First-principles data

When TaSeS [P63/mmc, no. 194] (pair: S Se) is calculated with a learned potential, the cost of the cheapest exchange of two atoms by a learned potential, in cells that it relaxed and DFT didn't is -0.06 eV and the height of the lowest other order in the smallest cells, or in any if it lies clearly below the crystal, by a learned potential, in cells that it relaxed and DFT didn't is -3 meV per atom. When PrPd4Ag5 [P4/mmm, no. 123] (pair: Ag Pd) is calculated with a learned potential, the cost of the cheapest exchange of two atoms by a learned potential, in cells that it relaxed and DFT didn't is 0.04 eV and the height of the lowest other order in the smallest cells, or in any if it lies clearly below the crystal, by a learned potential, in cells that it relaxed and DFT didn't is 4 meV per atom. When RuRhAs2 [Pmn21, no. 31] (pair: Rh Ru) is calculated with a learned potential, the cost of the cheapest exchange of two atoms by a learned potential, in cells that it relaxed and DFT didn't is -0.10 eV and the height of the lowest other order in the smallest cells, or in any if it lies clearly below the crystal, by a learned potential, in cells that it relaxed and DFT didn't is -14 meV per atom. When Sc2Zr2MoTc7 [R3m] (pair: Mo Tc) is calculated with a learned potential, the cost of the cheapest exchange of two atoms by a learned potential, in cells that it relaxed and DFT didn't is -0.01 eV and the height of the lowest other order in the smallest cells, or in any if it lies clearly below the crystal, by a learned potential, in cells that it relaxed and DFT didn't is 0.0 meV per atom.